Simulation summary

| formula | space group | functional | heat capacity per unit mass at 300 K [J g⁻¹ K⁻¹] |
|---|---|---|---|
| strontium sulfoapatite (Sr10(PO4)6S) | - | r2SCAN | 0.504 |
| clinopyroxene magnesium metagermanate | #15 | r2SCAN | 0.621 |
| Al4TiO8 | C2/m | r2SCAN | 0.759 |
| AgCuCdSiS4 | #82 | r2SCAN | 0.407 |
| Gd3ScO6 | R-3 | r2SCAN | 0.336 |
| Sc2Se2S | #12 | r2SCAN | 0.420 |
| LaY7O12 | #15 | r2SCAN | 0.432 |
| paramelaconite (Cu4O3) | - | r2SCAN | 0.466 |